Calculated properties

Ca$_2$PdV$_2$O$_8$ (P$\bar{1}$, no. 2) by the Bethe-Salpeter equation (on r²SCAN's bands) → binding energy of the lowest singlet exciton by the Bethe-Salpeter equation 1.509 eV, height of the first bright exciton above the lowest singlet 997 meV, separation of the lowest singlet from the first that isn't dark 997 meV, total oscillator strength of the first bright exciton 0.28 per nm³, best-polarised oscillator strength of the first bright exciton 0.8 per nm³, height of the lowest singlet exciton above the lowest triplet 408.1 meV
Cd$_2$Si(P$_2$O$_7$)$_2$ (C2/c, no. 15), gap: HSE06 by the Bethe-Salpeter equation (on r²SCAN's bands) → binding energy of the lowest singlet exciton by the Bethe-Salpeter equation 0.997 eV, separation of the lowest singlet from the first that isn't dark 52 meV, height of the lowest singlet exciton above the lowest triplet 313.5 meV